r²SCAN predicts that hexagonal KBaP (P-62m) has a magnetization M of 0.00 μB/atom.

r²SCAN predicts that orthorhombic Ni2IrPt5 (Pbam) has a magnetization M of 0.00 μB/atom.

r²SCAN predicts that V2Pd9Te (P4/mmm) has a magnetization M of 0.00 μB/atom.

LDA predicts that B19 TiAu has a magnetization M of 0.22 μB/atom.

r²SCAN predicts that orthorhombic Ti4Rh3Cu4 (Immm) has a magnetization M of 0.00 μB/atom.

r²SCAN gives orthorhombic NiRh2 (Pmmm) a magnetization M of 0.00 μB/atom.

r2SCAN+U gives tetragonal CrTiO4 (I41md) a magnetization M of 0.33 μB/atom.

r2SCAN+U gives triclinic tetratitanium heptoxide (Ti4O7) (P1) a magnetization M of 0.00 μB/atom.

r²SCAN gives orthorhombic Y2ScSi2 (Immm) a magnetization M of 0.00 μB/atom.

HSE06 predicts that C12H14MnN4O14 (P-1) (at 0.5 GPa) has a magnetization M of 0.11 μB/atom.

r²SCAN predicts that tetragonal Hf3Mn2Al (P4/mmm) has a magnetization M of 0.00 μB/atom.

r²SCAN gives hexagonal Ag2V3PoS6 (P-62m) a magnetization M of 0.00 μB/atom.

r²SCAN predicts that monoclinic Ac5Os2O12 (C2/m) has a magnetization M of 0.00 μB/atom.

r2SCAN+rVV10 gives hexagonal Ga2Sn2O3 (P63/mmc) a magnetization M of 0.00 μB/atom.

rev-vdW-DF2 gives orthorhombic InAsSe3 (Cmc21) a magnetization M of 0.00 μB/atom.

r²SCAN gives hexagonal EuIn2 (P63/mmc) a magnetization M of 2.34 μB/atom.

LDA gives BaMoSe3 (P63/mmc) (at 4 GPa) a magnetization M of 0.25 μB/atom.

r²SCAN predicts that tetragonal TiCo5Al4 (P4/mmm) has a magnetization M of 0.00 μB/atom.

r²SCAN gives trigonal PbMgPuO6 (P-31c) a magnetization M of 0.00 μB/atom.

r2SCAN+U gives mangangordonite (MnAl2(PO4)2(OH)2·8H2O) a magnetization M of 0.12 μB/atom.

r²SCAN gives monoclinic HNiOCl (Cm) (up-up-down spin configuration) a magnetization M of 0.17 μB/atom.

r²SCAN gives triclinic Ca2LaCu2GaO7 (P1) a magnetization M of 0.00 μB/atom.

r²SCAN gives LaLuGa2O6 (C2/c) a magnetization M of 0.00 μB/atom.

r2SCAN+rVV10 predicts that SrSi2 (P63mc) has a magnetization M of 0.00 μB/atom.